When rhombohedral Ba3Cr2S6 (space group R-3c, rhombohedral) is calculated with r2SCAN meta-GGA, the principal component of the electric field gradient at the barium site is 8.60 ×10²¹ V/m², the EFG asymmetry parameter η at the Ba site is 0.83, the magnitude of CQ(Ba) is 49.1 MHz, the highest zero-field quadrupole resonance frequency of the Ba nuclei is 27.2 MHz, the principal component of the electric field gradient at the sulfur site is -5.58 ×10²¹ V/m² and the EFG asymmetry parameter η at the S site is 0.34.
When AgIrF6 (space group I-4m2) is calculated with r2SCAN shifted to the HSE06 gap, the calculated absorption onset relative to the band gap is 0.47 eV, the direct absorption edge (α = 10 μm⁻¹) is 2.97 eV, the α_dir(589 nm) is 0.11 per μm and the theoretical maximum power conversion efficiency of a 0.5 μm thick solar cell from direct absorption is 11.1 %.
When trigonal LiBF4 (space group P3121, trigonal) is calculated with r2SCAN shifted to the HSE06 gap, the direct absorption edge (α = 1 μm⁻¹) is 11.45 eV, the calculated absorption onset relative to the band gap is 0.59 eV, the direct absorption edge (α = 10 μm⁻¹) is 11.85 eV, the α_dir(589 nm) is 0.00 per μm and the theoretical maximum power conversion efficiency of a 0.5 μm thick solar cell from direct absorption is 0.0 %.
When perovskite SrNbO2N is calculated with r2SCAN meta-GGA, the Nb–O nearest-neighbor distance is 2.03 Å, the Nb–N nearest-neighbor distance is 2.05 Å and the Sr–O nearest-neighbor distance is 2.60 Å.